Calculated properties

Q: What does TM give for CuHg2AlSe4 (I-4)?
A: The unit cell volume is 397.9 Å³ and the number of atoms in the cell is 16.

Q: What does PET-OMat-S (machine-learned potential) give for monoclinic Sc6TeSSe (Cm)?
A: The conventional cell volume is 388.3 Å³ and the number of atoms in the cell is 18.

Q: What does r²SCAN+rVV10 give for tetragonal Al2PN (P4/mmm)?
A: The volume of the conventional unit cell is 49.31 Å³ and the number of formula units Z is 1.

Task: estimate the rigid-ion Morse (force field) result for orthorhombic tin(IV) oxide (Pbca).
Answer: cell volume V (24 atoms) 298.3 Å³

Task: estimate the r²SCAN result for monoclinic NaLaMgTeO6 (P2_1/m).
Answer: cell volume V (20 atoms) 242.6 Å³

Task: estimate the r²SCAN result for ScCuGe (Pnma).
Answer: volume of the unit cell (12 atoms) 194.6 Å³ and volume per atom 16.22 Å³

Q: What does r²SCAN+rVV10 give for tetragonal Au5Cu (P4/mmm)?
A: The cell volume V is 97.52 Å³, the number of formula units Z is 1 and the volume per atom is 16.25 Å³.

Task: estimate the GGA-PBE result for tetragonal Ti2TaAlRu4 (P4/mmm).
Answer: cell volume V 117.8 Å³, number of formula units Z 1 and volume per atom 14.72 Å³

Q: What does r²SCAN+rVV10 give for triclinic Cs3PdAuO4 (P1)?
A: The unit cell volume is 215.0 Å³ and the number of atoms in the cell is 9.

Q: What does r²SCAN give for tetragonal Sc2O2(SO4) (I-42m)?
A: The cell volume (18 atoms) is 194.2 Å³.

Q: What does rVV10 give for trigonal GST147?
A: The unit cell volume is 397.4 Å³, the number of atoms in the cell is 12 and the volume per atom is 33.11 Å³.

Q: What does HSE give for monoclinic KNaIn2I3Br (Pm)?
A: The unit cell volume is 328.1 Å³ and the number of formula units Z is 1.

Task: estimate the MACE-MPA-0 (machine-learned potential) result for orthorhombic CrCo2 (Cmcm).
Answer: cell volume V (12 atoms) 127.7 Å³

Q: What does vdW-DF-cx give for Nb2IrNiSi2 (R-3m)?
A: The unit-cell volume (hexagonal axes, Z = 3) is 295.9 Å³.

Q: What does PET-MAD-S 1.6 (machine-learned potential) give for tetragonal AgTiPt6 (P4/mmm)?
A: The unit-cell volume (Z = 1) is 122.8 Å³.

Q: What does GGA-PBEsol give for hexagonal MgScRh (P-62m)?
A: The unit cell volume is 161.3 Å³, the number of formula units Z is 3 and the volume per atom is 17.92 Å³.

Q: What does HSE give for rhombohedral BaGeF (R-3m)?
A: The cell volume V (hexagonal axes, 18 atoms) is 431.4 Å³.

Task: estimate the GGA-PBEsol result for CoGe2 (C2/m).
Answer: unit cell volume (12 atoms) 168.9 Å³

Task: estimate the r²SCAN result for rhombohedral MnCo4Ga3 (R-3m).
Answer: conventional cell volume (hexagonal axes, Z = 3) 281.8 Å³

Task: estimate the GGA-PBEsol result for tetragonal LiNb2Zn (P4/nmm).
Answer: cell volume V 132.6 Å³, number of formula units Z 2 and volume per atom 16.57 Å³

Task: estimate the r²SCAN+rVV10 result for tetragonal K2PdI6 (I4/m).
Answer: conventional cell volume (Z = 2) 656.8 Å³

Task: estimate the MACE-MPA-0 (machine-learned potential) result for delta-Ni2Al3 (P-3m1).
Answer: cell volume V (5 atoms) 69.25 Å³

Q: What does MACE-MPA-0 (machine-learned potential) give for monoclinic TiNi3 (P2_1/m)?
A: The volume of the conventional unit cell (16 atoms) is 190.8 Å³ and the volume per atom is 11.92 Å³.

Q: What does DFT-LDA give for InGa4P4Sb (R3m)?
A: The unit cell volume (hexagonal axes) is 667.5 Å³, the number of atoms in the cell is 30 and the volume per atom is 22.25 Å³.